Simulation summary

1. trigonal Nb3SeI7 [P3m1, no. 156]: r2SCAN+D4 total spin moment per formula unit 0.00 μB
2. double perovskite OsBa2LiO6: DFT-r2SCAN total spin moment per formula unit 1.0 μB
3. tetragonal Pd8Fe3 [I4/mmm, no. 139]: DFT-r2SCAN total spin moment per formula unit 12.15 μB
4. cubic ScAgF6 [Fm-3m, no. 225]: DFT-r2SCAN total spin moment per formula unit 0.00 μB
5. LiEuPSe4 [Ama2]: PBE+D3 (remark: in its own antiferromagnetic order) total spin moment per formula unit 0.00 μB
6. ScGaAl2 [P4/mmm]: DFT-r2SCAN total spin moment per formula unit 0.00 μB
7. tetragonal NbCr2O6 [P42/mnm, no. 136]: r2SCAN+U total spin moment per formula unit 5.00 μB
8. AuNi3 [Pmmm]: DFT-PBEsol (remark: another spin order may be lower) total spin moment per formula unit 1.77 μB
9. tetragonal Au2MnBa [P4/mmm, no. 123]: DFT (LDA) (remark: another spin order may be lower) total spin moment per formula unit 4.15 μB
10. tetragonal AlZnIr [I4mm, no. 107]: DFT-HSE06 total spin moment per formula unit 0.07 μB
11. hexagonal PbAgSm [P63mc, no. 186]: DFT-r2SCAN (remark: 4f moments left out) total spin moment per formula unit 0.00 μB
12. hexagonal Cd2BaAs2 [P63/mmc, no. 194]: r2SCAN+rVV10 total spin moment per formula unit 0.00 μB
13. trigonal Zr2ScNaS6 [P-31m, no. 162]: r2SCAN+rVV10 total spin moment per formula unit 0.00 μB
14. tetragonal In8PtCe2 [P4/mmm, no. 123]: DFT-PBE total spin moment per formula unit 0.00 μB
15. trigonal Mn6SiC2F6 [P-31m, no. 162]: DFT (LDA) (remark: another spin order may be lower) total spin moment per formula unit 21.63 μB
16. tetragonal NiScBC [P4/nmm, no. 129]: DFT-r2SCAN total spin moment per formula unit 0.00 μB
17. tetragonal Li3Te2 [P4/nmm, no. 129]: DFT-r2SCAN total spin moment per formula unit 0.00 μB
18. tetragonal NiPt6Ru [P4/mmm, no. 123]: PBEsol+SOC (remark: another spin order may be lower) total spin moment per formula unit 0.54 μB
19. PbSnI4 [Pmc21]: rev-vdW-DF2 total spin moment per formula unit 0.00 μB
20. trigonal CdHg4Te5 [P3m1, no. 156]: r2SCAN+rVV10 total spin moment per formula unit 0.00 μB
21. triclinic CrPdF6 [P-1, no. 2]: r2SCAN+U total spin moment per formula unit 0.00 μB
22. tetragonal PbLa2HO [I-4m2, no. 119]: r2SCAN+rVV10 total spin moment per formula unit 0.00 μB
23. cubic PbPd4Mg3 [Im-3m, no. 229]: DFT-r2SCAN total spin moment per formula unit 0.00 μB
24. ilmenite-type TlSbO3 [R-3, no. 148]: r2SCAN+rVV10 total spin moment per formula unit 0.00 μB